When La6CuIn2 (space group P-62m) is calculated with r2SCAN, the rigidity modulus is 16.9 GPa, the modulus of elasticity in tension is 43.8 GPa, the ν is 0.30, the mass per unit volume is 6.49 g/cm3, the bulk modulus −V(∂P/∂V) is 35.4 GPa and the universal anisotropy factor A_U is 0.25.

We ran r2SCAN on monoclinic LaCu11Al (space group C2/m) and found that its rigidity modulus is 42 GPa and its modulus of elasticity in tension is 113 GPa.

When monoclinic BaAg2GeSe2S2 (space group C2) is calculated with r2SCAN+rVV10, the rigidity modulus is 17.5 GPa, the modulus of elasticity in tension is 46.4 GPa, the ν is 0.32, the mass per unit volume is 5.42 g/cm3, the bulk modulus −V(∂P/∂V) is 39.9 GPa and the universal anisotropy factor A_U is 0.73.

When half-Heusler TaFeSb (space group F-43m) is calculated with r2SCAN, the rigidity modulus is 98.8 GPa, the modulus of elasticity in tension is 253 GPa, the ν is 0.28, the mass per unit volume is 11.5 g/cm3, the bulk modulus −V(∂P/∂V) is 190 GPa and the universal anisotropy factor A_U is 0.22.

When rhombohedral Zr2V3Ni (space group R-3m) is calculated with r2SCAN, the rigidity modulus is 48.3 GPa, the modulus of elasticity in tension is 129 GPa, the ν is 0.34, the mass per unit volume is 6.85 g/cm3, the bulk modulus −V(∂P/∂V) is 131 GPa and the universal anisotropy factor A_U is 0.19.

When spinel nickel germanate is calculated with r2SCAN, the rigidity modulus is 89 GPa and the modulus of elasticity in tension is 233 GPa.

We ran r2SCAN on TiMo2B2 (space group P4/mbm) and found that its rigidity modulus is 204 GPa, its modulus of elasticity in tension is 493 GPa, its ν is 0.21, its mass per unit volume is 7.72 g/cm3, its bulk modulus −V(∂P/∂V) is 280 GPa and its universal anisotropy factor A_U is 0.03.

When cubic ScNbCo4 (space group F-43m) is calculated with r2SCAN, the rigidity modulus is 68.7 GPa, the modulus of elasticity in tension is 182 GPa, the ν is 0.32, the mass per unit volume is 7.82 g/cm3, the bulk modulus −V(∂P/∂V) is 171 GPa and the universal anisotropy factor A_U is 0.35.

We ran r2SCAN on Ta4WMn5 (space group P4/mmm) and found that its rigidity modulus is 133 GPa, its modulus of elasticity in tension is 341 GPa, its ν is 0.29, its mass per unit volume is 14.1 g/cm3, its bulk modulus −V(∂P/∂V) is 265 GPa and its universal anisotropy factor A_U is 0.37.

When rhombohedral CsPt2Te3 (space group R-3m) is calculated with r2SCAN+rVV10, the rigidity modulus is 15.1 GPa, the modulus of elasticity in tension is 38.2 GPa, the ν is 0.27, the mass per unit volume is 7.72 g/cm3, the bulk modulus −V(∂P/∂V) is 22.5 GPa and the universal anisotropy factor A_U is 1.8.

When Ca2InGa (space group P4/mmm) is calculated with r2SCAN, the rigidity modulus is 24.9 GPa, the modulus of elasticity in tension is 61.9 GPa, the ν is 0.24, the mass per unit volume is 4.19 g/cm3, the bulk modulus −V(∂P/∂V) is 39.9 GPa and the universal anisotropy factor A_U is 2.5.

When tetragonal Ta9IrSb2 (space group I4/mmm) is calculated with r2SCAN+rVV10, the rigidity modulus is 73 GPa and the modulus of elasticity in tension is 196 GPa.